DFT results

At the HSE06 level, intermetallic Rh<sub>3</sub>Zn (Pm-3m, No. 221) shows an E<sub>form</sub> of -0.2 eV/atom.
At the r²SCAN level, the lanthanum palladium vanadium oxide LaPd<sub>2</sub>VO<sub>6</sub> (P-1, No. 2) shows an E<sub>form</sub> of -2.1 eV/atom.
According to MS2, the strontium indium arsenide SrIn<sub>2</sub>As<sub>2</sub> (P6<sub>3</sub>/mmc, No. 194) has an E<sub>form</sub> of -0.6 eV/atom.
At the PBEsol level, ScAlPAs (R3m) shows an E<sub>form</sub> of -0.7 eV/atom.
At the r2SCAN+rVV10 level, Cs3NaZn2Cl8 (P-3m1) shows an E<sub>form</sub> of -2.0 eV/atom.
At the SevenNet-0 (machine-learned potential) level, the barium tin nitride BaSnN<sub>2</sub> (P4/nmm, No. 129) shows an E<sub>form</sub> of -0.3 eV/atom.
At the MS2 level, Y3Zn (P4/mmm) shows an E<sub>form</sub> of -0.2 eV/atom.
At the rev-vdW-DF2 level, YCCl (C2/m, No. 12) shows an E<sub>form</sub> of -1.4 eV/atom.
At the r2SCAN+rVV10 level, the actinium zinc iodide AcZnI (P-3m1, No. 164) shows an E<sub>form</sub> of -1.0 eV/atom.
At the PBEsol level, Rb2SrF2I2 (I4/mmm) shows an E<sub>form</sub> of -2.5 eV/atom.
At the r²SCAN level, ordered CoPtGe<sub>0.5</sub>Si<sub>0.5</sub> (P4mm, No. 99) shows an E<sub>form</sub> of -0.3 eV/atom.
According to PBEsol, intermetallic NiInCu<sub>2</sub> (I-4m2, No. 119) has an E<sub>form</sub> of 0.0 eV/atom.
At the r²SCAN level, NaMg2AlS4 (I-42m) shows an E<sub>form</sub> of -1.5 eV/atom.
According to SevenNet-0 (machine-learned potential), TaSn<sub>3</sub>S<sub>2</sub>Se<sub>6</sub> (P3m1, No. 156) (remark: doubtful: it includes the strain energy of another functional's geometry) has an E<sub>form</sub> of -0.5 eV/atom.
According to r²SCAN, intermetallic Y<sub>4</sub>Mg<sub>3</sub>Cu<sub>2</sub> (C2/m, No. 12) has an E<sub>form</sub> of -0.1 eV/atom.
At the PBEsol level, intermetallic Rh<sub>5</sub>Al (P4/mmm, No. 123) shows an E<sub>form</sub> of -0.3 eV/atom.